Simulation summary

r2SCAN meta-GGA predicts that La₃Fe₂Ge₇ (No. 65) has a mean Bader atomic volume of lanthanum of 21.6 Å3, a mean Bader atomic volume of iron of 14.1 Å3 and a mean Bader atomic volume of germanium of 22.1 Å3.
r2SCAN meta-GGA gives ErZn₁₂ (No. 139) a mean Bader atomic volume of erbium of 16.6 Å3 and a mean Bader atomic volume of zinc of 14.8 Å3.
r²SCAN+rVV10 predicts that Sc₅In₂Bi₂ (No. 64) has a mean Bader atomic volume of scandium of 13.4 Å3, a mean Bader atomic volume of indium of 35.2 Å3 and a mean Bader atomic volume of bismuth of 42.0 Å3.
r²SCAN+rVV10 gives Ba₂CdAs₂ (No. 36) a mean Bader atomic volume of barium of 29.4 Å3, a mean Bader atomic volume of cadmium of 23.8 Å3 and a mean Bader atomic volume of arsenic of 39.3 Å3.